{"compound": "ordered In0.5Al0.5S", "space_group": "I2_12_12_1, #24", "method": "GGA-PBEsol", "unit-cell volume (16 atoms) [Å³]": 405.0, "volume per atom [Å³]": 25.31}
{"compound": "Lu3Au3Sb4", "space_group": "I-43d, #220", "method": "r2SCAN meta-GGA", "unit-cell volume [Å³]": 939.2, "number of atoms in the cell": 40, "volume per atom [Å³]": 23.48}
{"compound": "Hg4TeS3", "space_group": "Pmn2_1, #31", "method": "r²SCANh", "cell volume [Å³]": 446.7, "number of formula units Z": 2}
{"compound": "Ta6C5", "space_group": "C2/m, #12", "method": "r2SCAN meta-GGA", "unit cell volume (Z = 2) [Å³]": 263.3}
{"compound": "Heusler FeCo2Ge", "space_group": "Fm-3m, #225", "method": "GGA-PBEsol", "cell volume (Z = 4) [Å³]": 180.2, "volume per atom [Å³]": 11.26}
{"compound": "Sr2Ni4GeP3", "space_group": "Amm2", "method": "r2SCAN meta-GGA", "unit-cell volume (Z = 2) [Å³]": 338.8, "volume per atom [Å³]": 16.94}
{"compound": "cotunnite-type BaH2", "method": "r2SCAN meta-GGA", "unit-cell volume [Å³]": 221.1, "number of formula units Z": 4}
{"compound": "AgV3S6", "space_group": "P31m", "method": "r2SCAN meta-GGA", "unit cell volume (Z = 1) [Å³]": 200.6, "volume per atom [Å³]": 20.06}
{"compound": "PbF4", "space_group": "I4/mmm, #139", "method": "PET-OMat-S+D3(BJ) (machine-learned potential)", "unit cell volume [Å³]": 153.5, "number of atoms in the cell": 10, "volume per atom [Å³]": 15.35}
{"compound": "ScAgGa", "space_group": "P-62m, #189", "method": "r²SCAN+D3(BJ)", "unit-cell volume [Å³]": 161.5, "number of formula units Z": 3}
{"compound": "Ta7Rh23Pt10", "space_group": "P-6m2", "method": "GGA-PBEsol", "cell volume [Å³]": 576.4, "number of atoms in the cell": 40}
{"compound": "Hf3Zr3GeSi2", "space_group": "P-62m, #189", "method": "PET-MAD-S 1.6 (machine-learned potential)", "cell volume V (Z = 1) [Å³]": 175.8}